DFT results

1. C9H14EuN3O10S3 (P-1): r2SCAN+rVV10 minimum hydrogen–oxygen bond distance d_min 0.97 Å, minimum hydrogen–carbon bond distance d_min 1.09 Å, minimum carbon–oxygen bond distance d_min 1.25 Å, minimum nitrogen–carbon bond distance d_min 1.33 Å, minimum carbon–sulfur bond distance d_min 1.74 Å, minimum europium–oxygen bond distance d_min 2.34 Å
2. orthorhombic ZrKF5 (Immm), ε_biax = -1.5% in the (001) plane, all other strains zero: r2SCAN strain energy Es 3.360 meV per atom, half-trace of the in-plane stress tensor (compression negative) -1.864 GPa
3. rhombohedral Fe3Mg2P (R-3m): r2SCAN iron 3d density of states at the Fermi energy per eV per iron atom 0.86, phosphorus 3p density of states at the Fermi energy per eV per phosphorus atom 0.18
4. tetragonal Zn4MgSe5 (I-4m2), ε_biax = -4.5% in the (001) plane, all other strains zero: PBEsol lowest zone-center optical phonon frequency (negative if imaginary) 34.66 cm⁻¹, average high-frequency dielectric constant 6.700, polarization-averaged long-wavelength refractive index 2.588, optical anisotropy Δn (ne − no) 0.003
5. rhombohedral Rh10BP4 (R-3m): r2SCAN CIELAB lightness L* 76, CIE a* 1, b* value -1, CIE 1976 a,b chroma 2
6. SnNb3S6 (P63/mcm): r2SCAN tin 5s occupation number per atom 1.9, normalized first moment of the occupied Sn 5s projected density of states about EF -5.78 eV, tin 5p occupation number per atom 1.5, niobium 4d occupation number per atom 4.1, sulfur 3p occupation number per atom 4.4, normalized first moment of the occupied S 3p projected density of states about EF -3.65 eV
7. orthorhombic FeV2 (Fmmm): r2SCAN (remark: doubtful) DOS within ~0.2 eV of EF 0.837 states/eV per atom, mean Fermi velocity ⟨vF⟩ 3.849 10⁵ m/s, spin polarisation near the Fermi level 37.76 %, highest spin moment of any atom 2.246 μB
8. RbU2O5F (P4/mmm): r2SCAN+U minimum uranium–oxygen bond distance d_min 2.12 Å, minimum uranium–fluorine bond distance d_min 2.29 Å, minimum rubidium–oxygen bond distance d_min 3.00 Å